crystal, space group, case, theory, result
Bi₂Se₂Te, -, 2D form, PBE+D3(BJ), "theoretical direct gap Eg,dir 1.307 eV"
nickel tin silicide Ni₅SnSi₄, Cmc2₁, -, DFT-r2SCAN, cell volume per atom 13.0 Å3/atom